## HfTi2Ni2Pd2As4 in Pm
DFT-r2SCAN results
average Bader volume per Hf atom: 13.4 Å^3
average Bader volume per Ti atom: 10.5 Å^3
average Bader volume per Ni atom: 13.0 Å^3
average Bader volume per Pd atom: 17.4 Å^3
average Bader volume per As atom: 20.2 Å^3

## MnCoGe in P63mc
DFT-r2SCAN results
volume per atom: 12.8 Å³ per atom

## Au<sub>2</sub>SbTe in R-3m, #166
DFT-r2SCAN results
ρ × λ (worst axis): 9.08 ×10⁻¹⁶ Ω m²

## Zn<sub>2</sub>SiO<sub>5</sub> in Imm2, #44, at 300 kelvin
DFT-r2SCAN results
median phonon mean free path for heat conduction: 55 nm
thermal-conductivity-weighted median phonon group velocity: 2.7 km s⁻¹
median phonon scattering time for heat-carrying modes: 17 ps

## Dy5Ga3 in I4/mcm
DFT-r2SCAN results
remark: 4f moments left out
d ln M/d ln V: 2.98
bulk modulus (K): 61.3 GPa

## Sn<sub>2</sub>Ni<sub>5</sub> in P4/mmm, #123
DFT-HSE06 results
elastic stiffness c33: 200.8 GPa
elastic stiffness c44: 88.52 GPa
Poisson's ratio (Voigt–Reuss–Hill average): 0.339
polycrystalline longitudinal elastic wave velocity v<sub>l</sub>: 5.022 km s⁻¹
transverse sound velocity v<sub>t</sub> of the polycrystalline aggregate: 2.476 km s⁻¹
elastic Debye temperature θ<sub>D</sub>: 344.6 K

## GaPd in P2<sub>1</sub>3, #198
DFT-r2SCAN results
volumetric mass density: 9.89 g/cc
decomposition energy (negative if stable): -75 meV/atom
cohesive energy: 4.12 eV per atom
total density of states (TDOS) at E<sub>F</sub>: 0.26 per eV per atom

## Hg<sub>2</sub>MgSe<sub>2</sub>S in Cmc2<sub>1</sub>, #36
r2SCAN+rVV10 results
average frequency weighted by the Mg partial VDOS: 251 1/cm
average frequency weighted by the Hg partial VDOS: 57 1/cm
average frequency weighted by the Se partial VDOS: 144 1/cm
average frequency weighted by the S partial VDOS: 235 1/cm